Calculated properties

At the HSE06 level, the Hf(Si)–Mg(Si) pair in β-trisilicon tetranitride (remark: some electrons of Hf_Si(-2) may be the host's own) shows a binding energy E_b (E_F at the CBM, energy released on pairing) of -1.71 eV.
According to r²SCAN, the (110) surface of Tl2BaGeTe4 (I-42m) has a surface energy γ of 0.15 J m⁻².
At the r2SCAN+rVV10 level, glassy boron-carbon-nitrogen-hydrogen (45 at.% B, 5 at.% C, 40 at.% N and 10 at.% H, 2.497 g/cm3) (remark: a learned potential made the glass) shows a Cahill-Pohl lower limit to the thermal conductivity at 300 K of 1.9 W/m-K, a Cahill-Pohl minimum thermal conductivity at high temperature of 3.6 W/m-K, a longitudinal wave velocity of 11.5 km s⁻¹ and a S-wave velocity of 6.66 km s⁻¹.
At the r2SCAN+U level, Mg3Fe3(PO4)4 (P1) shows a formation energy of -2.54 eV atom⁻¹.
According to r2SCAN+rVV10, Cs2AgBiCl6 double perovskite (Fm-3m) has an electron effective mass of 0.39 m0.
At the r²SCAN level, RhV4S8 (P-1) shows a zz component of the Rh electric-field-gradient tensor in its principal axis system of -3.16 ×10²¹ V/m² and a rhodium electric field gradient (EFG) asymmetry parameter of 0.96.
At the r2SCAN with HSE06 band edges level, the point defect Al(Ge) in stannite CZGeSe (I-42m) shows an ε(0/-) − E_v of 0.04 eV and an E_c − ε(0/-) of 0.76 eV.
According to PBEsol, SnPbSi2O8 (Cmm2) has a Debye temperature Θ_D from the average sound velocity of 605.3 K.
At the BLYP level, AlBN2 (P3m1) shows a V/N of 8.5 Å^3/atom.
According to r2SCAN+U, Ba2CmMoO6 (P-1) has a formation energy of -2.97 eV atom⁻¹.
At the r2SCAN+rVV10 level, antimony oxysulfide (Cmc21) shows a distance between the nearest antimony and oxygen atoms of 2.11 Å and a distance between the nearest antimony and sulfur atoms of 2.59 Å.
According to HSE06, the (010) facet of LuYO4 (Cm) (7.3 Å thin film) has a calculated E_g^dir of 3.906 eV.